{"compound": "Rb3CuSi4", "space_group": "Pmmn, #59", "method": "r2SCAN", "unit cell volume [Å³]": 493.3, "number of atoms in the cell": 16}
{"compound": "MgZr2Ge", "space_group": "P4/mmm, #123", "method": "r2SCAN", "unit cell volume (4 atoms) [Å³]": 78.87}
{"compound": "GaAl3O6", "space_group": "R-3", "method": "PBE", "unit cell volume (hexagonal axes, 60 atoms) [Å³]": 543.6, "volume per atom [Å³]": 9.060}
{"compound": "SrYPt2", "space_group": "Amm2, #38", "method": "BLYP", "unit cell volume [Å³]": 206.1, "number of atoms in the cell": 8, "volume per atom [Å³]": 25.77}
{"compound": "Cu2InAlO4", "space_group": "P2/m", "method": "vdW-DF-C09", "unit cell volume [Å³]": 95.07, "number of atoms in the cell": 8}
{"compound": "VW5Mo6", "space_group": "Immm, #71", "method": "PET-OMAD-S (machine-learned potential)", "unit cell volume (24 atoms) [Å³]": 367.0, "volume per atom [Å³]": 15.29}
{"compound": "CaPb", "space_group": "P4/mmm, #123", "method": "r2SCAN+rVV10", "unit cell volume [Å³]": 57.76, "number of atoms in the cell": 2, "volume per atom [Å³]": 28.88}
{"compound": "TaMo3", "space_group": "Pm-3m, #221", "method": "EAM (force field)", "unit cell volume [Å³]": 69.22, "number of formula units Z": 1}
{"compound": "RuFeTe4", "space_group": "P2/m", "method": "MACE-MPA-0 (machine-learned potential)", "unit cell volume (6 atoms) [Å³]": 134.8, "volume per atom [Å³]": 22.46}
{"compound": "β-titanium", "method": "LDA", "unit cell volume (2 atoms) [Å³]": 31.72}
{"compound": "Cs2GeI6", "space_group": "Fm-3m, #225", "method": "HSE06", "unit cell volume (Z = 4) [Å³]": 1634}
{"compound": "PbCdSe2", "space_group": "R-3m", "method": "LDA", "unit cell volume (hexagonal axes, Z = 3) [Å³]": 291.7, "volume per atom [Å³]": 24.31}
{"compound": "holmium(III) hydroxide", "space_group": "R3, #146", "method": "r2SCAN+rVV10", "unit cell volume (hexagonal axes) [Å³]": 261.4, "number of atoms in the cell": 21}
{"compound": "Y3Ru2Zn3", "space_group": "Cmcm, #63", "method": "r2SCAN", "unit cell volume (32 atoms) [Å³]": 641.3}
{"compound": "InGaSe2", "space_group": "P-3m1, #164", "method": "PET-OMat-S+D3(BJ) (machine-learned potential)", "unit cell volume [Å³]": 216.0, "number of formula units Z": 2, "volume per atom [Å³]": 27.00}
{"compound": "CsLu7S11", "space_group": "Cmce, #64", "method": "BLYP", "unit cell volume (152 atoms) [Å³]": 4101, "volume per atom [Å³]": 26.98}